Computed values

Task: estimate the DFT (r2SCAN) result for Al2Pt3Sc (P6_3/mmc).
Answer: orbital-resolved DOS at E_F for Sc 3d (eV⁻¹ per Sc atom) 0.44, orbital-resolved DOS at E_F for Pt 5d (eV⁻¹ per Pt atom) 0.11 and orbital-resolved DOS at E_F for Al 3p (eV⁻¹ per Al atom) 0.18

Task: estimate the DFT (r2SCAN) result for La3Pd5Ge (Imma).
Answer: orbital-resolved DOS at E_F for La 5d (eV⁻¹ per La atom) 0.61, orbital-resolved DOS at E_F for La 4f (eV⁻¹ per La atom) 0.058, orbital-resolved DOS at E_F for Pd 4d (eV⁻¹ per Pd atom) 0.13, orbital-resolved DOS at E_F for Ge 4s (eV⁻¹ per Ge atom) 0.045 and orbital-resolved DOS at E_F for Ge 4p (eV⁻¹ per Ge atom) 0.43

Task: estimate the DFT (r2SCAN) result for InPd2Y5 (I4/mcm).
Answer: orbital-resolved DOS at E_F for Y 4d (eV⁻¹ per Y atom) 1.15, orbital-resolved DOS at E_F for Pd 4d (eV⁻¹ per Pd atom) 0.13, orbital-resolved DOS at E_F for In 5s (eV⁻¹ per In atom) 0.022 and orbital-resolved DOS at E_F for In 5p (eV⁻¹ per In atom) 0.58

Task: estimate the r2SCAN+rVV10 result for CsCeCoS3 (Cmcm).
Answer: orbital-resolved DOS at E_F for Ce 5d (eV⁻¹ per Ce atom) 0.040, orbital-resolved DOS at E_F for Ce 4f (eV⁻¹ per Ce atom) 1.79, orbital-resolved DOS at E_F for Co 3d (eV⁻¹ per Co atom) 0.25 and orbital-resolved DOS at E_F for S 3p (eV⁻¹ per S atom) 0.019

Q: What does DFT (r2SCAN) give for Ni21Si2B6 (Fm-3m)?
A: The orbital-resolved DOS at E_F for Ni 3d (eV⁻¹ per Ni atom) is 0.62, the orbital-resolved DOS at E_F for Si 3p (eV⁻¹ per Si atom) is 0.24 and the orbital-resolved DOS at E_F for B 2p (eV⁻¹ per B atom) is 0.17.

Q: What does DFT (r2SCAN) give for hexagonal RuScSi?
A: The orbital-resolved DOS at E_F for Sc 3d (eV⁻¹ per Sc atom) is 0.28, the orbital-resolved DOS at E_F for Ru 4d (eV⁻¹ per Ru atom) is 0.19 and the orbital-resolved DOS at E_F for Si 3p (eV⁻¹ per Si atom) is 0.11.

Q: What does DFT (r2SCAN) give for In2AuHf (P4/mmm)?
A: The orbital-resolved DOS at E_F for Hf 5d (eV⁻¹ per Hf atom) is 0.91, the orbital-resolved DOS at E_F for Au 5d (eV⁻¹ per Au atom) is 0.12, the orbital-resolved DOS at E_F for In 5s (eV⁻¹ per In atom) is 0.024 and the orbital-resolved DOS at E_F for In 5p (eV⁻¹ per In atom) is 0.16.

Task: estimate the DFT (r2SCAN) result for Zn2AgPt (Pmmm).
Answer: orbital-resolved DOS at E_F for Pt 5d (eV⁻¹ per Pt atom) 0.21, orbital-resolved DOS at E_F for Ag 4d (eV⁻¹ per Ag atom) 0.048 and orbital-resolved DOS at E_F for Zn 3d (eV⁻¹ per Zn atom) 0.007

Task: estimate the DFT (r2SCAN) result for AmPN3 (C222_1).
Answer: orbital-resolved DOS at E_F for Am 6d (eV⁻¹ per Am atom) 0.021, orbital-resolved DOS at E_F for Am 5f (eV⁻¹ per Am atom) 0.36, orbital-resolved DOS at E_F for P 3p (eV⁻¹ per P atom) 0.005 and orbital-resolved DOS at E_F for N 2p (eV⁻¹ per N atom) 0.052

Task: estimate the DFT (r2SCAN) result for CuTiZr4 (P4/mmm).
Answer: orbital-resolved DOS at E_F for Zr 4d (eV⁻¹ per Zr atom) 0.82, orbital-resolved DOS at E_F for Ti 3d (eV⁻¹ per Ti atom) 1.29 and orbital-resolved DOS at E_F for Cu 3d (eV⁻¹ per Cu atom) 0.096

Q: What does DFT (r2SCAN) give for Mg2SrSi (P4/nmm)?
A: The orbital-resolved DOS at E_F for Sr 4d (eV⁻¹ per Sr atom) is 0.22 and the orbital-resolved DOS at E_F for Si 3p (eV⁻¹ per Si atom) is 0.040.

Task: estimate the DFT (r2SCAN) result for GaPd6Ba2Sb (R-3m).
Answer: orbital-resolved DOS at E_F for Ba 5d (eV⁻¹ per Ba atom) 0.073, orbital-resolved DOS at E_F for Pd 4d (eV⁻¹ per Pd atom) 0.14, orbital-resolved DOS at E_F for Ga 4s (eV⁻¹ per Ga atom) 0.002, orbital-resolved DOS at E_F for Ga 4p (eV⁻¹ per Ga atom) 0.081, orbital-resolved DOS at E_F for Sb 5s (eV⁻¹ per Sb atom) 0.002 and orbital-resolved DOS at E_F for Sb 5p (eV⁻¹ per Sb atom) 0.34